| Formula | Symmetry | Functional | Largest linear electro-optic coefficient [pm/V] | Largest EO figure of merit n³r [pm/V] | max. EO figure of merit n³r/εr (εr parallel to the field) [pm/V] | Refraction index |
|---|---|---|---|---|---|---|
| Zn4B6O12S | I-43m | r²SCAN | 0.50 | 2.96 | 0.40 | 1.806 |